First-principles data

Compound; Space group; System; Method; Remark; Midgap formation energy [eV]
Ba3Sn2; P43212; Sb on Sn's site, in the growth that favours it most; r2SCAN with HSE06 band edges; further charges may be stable; 0.53
Sn2O(SO4); P-42_1c, No. 114; carbon at the oxygen position (C_O), site 8e at 0.17 0.19 0.65, in the growth that favours it most; r2SCAN with HSE06 band edges; -; 4.76
ordered Hg0.75Cd0.25S; Pmn2_1, No. 31; mercury vacancy (V_Hg), site 2a at 0 0.17 0, in the growth that favours it most; r2SCAN+rVV10 with HSE06 band edges; further charges may be stable; 1.51
BaCaZnP2; Cmc2_1, No. 36; lithium at the zinc position (Li_Zn), in the growth that favours it most; r2SCAN+rVV10 with HSE06 band edges; -; 0.14
La4SiO8; Pnma, No. 62; zirconium at the lanthanum position (Zr_La), site 4c at 0.01 0.25 0.01, in the growth that favours it most; r2SCAN with HSE06 band edges; -; -0.08
rock-salt PbS; -; thallium at the lead position (Tl_Pb), in the growth that favours it most; r2SCAN+rVV10 with HSE06 band edges; -; -0.23
ordered Mg0.5Zn0.5O; R-3m, No. 166; chlorine at the oxygen position (Cl_O), in the growth that favours it most; r2SCAN with HSE06 band edges; -; 1.88
beta-GaAlO3; -; chlorine at the oxygen position (Cl_O), site 4i at 0.17 0 0.62, in the growth that favours it most; r2SCAN with HSE06 band edges; further charges may be stable; 1.25
ZrO2; P4_2/nmc, No. 137; ruthenium interstitial (Ru_i), in the growth that favours it most; r2SCAN with HSE06 band edges; further charges may be stable; 3.36
stannite Cu2HgGeS4; I-42m; Li on Hg's site, in the growth that favours it most; r2SCAN with HSE06 band edges; -; 0.19
La3CuGeS7; P6_3, No. 173; neodymium at the lanthanum position (Nd_La), in the growth that favours it most; r2SCAN with HSE06 band edges; further charges may be stable; 0.02
stannite Cu2CdSnS4; I-42m; F on S's site, in the growth that favours it most; r2SCAN with HSE06 band edges; -; 1.02